DFT results

Task: estimate the GGA-PBE result for Nb3Mn2CoSi3 (space group No. 38) (remark: another spin order may be lower).
Answer: magnetic moment 2.22 μB per formula unit

Q: What does r²SCAN give for Zn2GaVN4 (space group No. 61)?
A: The total spin moment is 0.00 μB per formula unit.

Q: What does r²SCAN give for K4ZrSe4 (space group No. 215)?
A: The net magnetic moment is 0.00 μB/formula unit.

Q: What does PBE+U give for Bi2Fe2Ni2O9 (space group No. 14)?
A: The net moment per formula unit is 0.00 μB.

Q: What does r²SCAN give for hexagonal Ni3N?
A: The total spin moment is 0.00 μB per formula unit.

Q: What does GGA-PBEsol give for L10 FePt (space group No. 123)?
A: The total spin moment is 3.21 μB per formula unit.

Q: What does r²SCAN give for Y2Fe3CoGe4 (space group No. 21) (remark: other calculations of this phase find no net moment)?
A: The total magnetic moment per formula unit is 7.50 μB.

Q: What does r2SCAN+rVV10 give for ThSe2Br2 (space group No. 2)?
A: The magnetic moment per formula unit is 0.00 μB.

Task: estimate the r2SCANh result for Mg3Sb2 (space group No. 142).
Answer: total spin moment per formula unit 0.00 μB

Q: What does r2SCAN+rVV10 give for La8Ga7Si9 (space group No. 187)?
A: The total spin moment is 0.00 μB per formula unit.

Q: What does r²SCAN give for Hf3Fe2Zn3 (space group No. 189)?
A: The net moment is 3.23 μB/formula unit.

Q: What does HSEsol give for SrPb2SnTe4 (space group No. 166)?
A: The net magnetic moment per formula unit is 0.00 μB.

Task: estimate the DD-r2SCANH result for K2MnCl4Br2 (space group No. 139) (remark: another spin order may be lower).
Answer: net magnetic moment per formula unit 3.00 μB

Task: estimate the r²SCAN result for Li2Be3Si (space group No. 147).
Answer: total magnetic moment per formula unit 0.00 μB

Task: estimate the B3LYP result for BaZnO2 (space group No. 152).
Answer: net magnetic moment 0.00 μB/formula unit

Q: What does r²SCAN give for CoMn2Fe3O8 (space group No. 166)?
A: The total magnetic moment per formula unit is 5.00 μB.

Task: estimate the LDA+U result for MgVO3 (space group No. 63) (remark: other calculations of this phase find no net moment).
Answer: total spin moment per formula unit 1.0 μB

Task: estimate the r2SCAN+U result for KMo(SO4)2 (space group No. 147).
Answer: total spin moment per formula unit 3.0 μB

Task: estimate the r2SCANh result for dwornikite (NiSO4·H2O) (remark: in its own antiferromagnetic order).
Answer: net moment per formula unit 0.00 μB

Task: estimate the r²SCAN result for ThMnCoSn2 (space group P4/nmm).
Answer: net moment 0.00 μB per formula unit

Q: What does r²SCAN give for V2Au3Sb4 (space group No. 194)?
A: The magnetic moment is 0.02 μB per formula unit.

Q: What does r2SCAN+rVV10 give for K4MgS3 (space group No. 12)?
A: The magnetic moment per formula unit is 0.00 μB.

Q: What does GGA-PBE give for AgFeS2O8 (space group No. 12) (remark: other calculations of this phase find no net moment)?
A: The net moment is 4.98 μB per formula unit.

Task: estimate the r²SCAN result for Fe4Ni2AlGa (space group No. 115) (remark: another spin order may be lower).
Answer: net magnetic moment 10.37 μB per formula unit